Simulation summary

| crystal | symmetry | system | theory | remark | surface energy [J/m2] |
|---|---|---|---|---|---|
| HfO2 | Pa-3 | (312) surface | r2SCAN | perhaps lowered by a distortion | 1.23 |
| YbNi2Ge2 | I4/mmm | (103) surface, ending in Ni over Ge | r2SCAN | - | 1.18 |
| Cu₇Be₆ (110) surface | I4/mmm, No. 139 | - | r2SCAN | - | 1.94 |
| Ca2MgSi2O7 | P21/c | (10-1) surface, ending in half a plane of O over Ca, half a plane of O and Mg | r2SCAN | - | 1.10 |
| YbRh₂ (100) surface | Fd3̄m, No. 227 | outermost layer half a plane of Rh, subsurface Yb | r2SCAN | - | 1.90 |
| Sc2Ni6B | Fm-3m | (111) surface, 13.0 Å film | HSE06 | doubtful: it includes the strain energy of another functional's geometry | 1.66 |
| Sn4TeS3 | P-1 | (001) surface | r²SCAN+rVV10 | - | 0.24 |
| Ti3IrRh2 | P4/mmm | (110) surface, 8.2 Å film | PBEsol | - | 2.28 |
| Se₈S (310) surface | C2, No. 5 | - | r²SCAN+rVV10 | - | 0.18 |
| Ca₂Cu₃O₅ (101) surface | Cmmm, No. 65 | - | r²SCAN+rVV10 | may be polar | 1.32 |
| TaNb₁₂Al₃ (112) surface | Pmmm, No. 47 | - | r2SCAN | - | 2.39 |
| LiBa₃Sc₂GaAs₂O₅ (105) surface | I4̄m2, No. 119 | - | r2SCAN | may be polar | 0.84 |